Computed values

Task: estimate the PBEsol result for BeAg2SnTe4 in I-42m (+0.75% shear strain between [100] and [001]).
Answer: lowest zone-center optical phonon frequency (negative if imaginary) 37.23 1/cm